We ran r2SCAN meta-GGA on orthorhombic Sc₅As₄Se [#71] and found that its energy above the hull (EAH) is 3 meV atom⁻¹, its cohesive energy is 5.10 eV atom⁻¹, its density of states at the Fermi level is 0.20 per eV per atom, its Sommerfeld constant without mass enhancement is 4.8 mJ/(mol K²) and its volumetric mass density is 4.89 g/cm³.